BaSrAuSi3 (Fmmm)
functional: r2SCAN
formation energy from the elements: -0.67 eV/atom

Ti2VCoZnSi (Pmmn)
functional: r2SCAN
formation energy from the elements: -0.44 eV/atom

Ac3Cu2MnO9 (P-3m1)
functional: r2SCAN+U
formation energy from the elements: -2.61 eV/atom

CaNi(SeO4)2 (R-3, #148)
functional: r2SCAN+U
formation energy from the elements: -1.36 eV/atom